Calculated properties

Crystal  Symmetry  Functional  Energy above hull (E_hull) [meV per atom]  E_coh [eV per atom]  Total density of states (TDOS) at E_F [per eV per atom]  Bare linear specific-heat coefficient γ_b [mJ/(mol K²)]  D_calc [g/cc]  ΔE_f with SOC [eV per atom]
W5P4  I4/m  r²SCAN  20  6.29  0.31  6.57  12.28  -0.332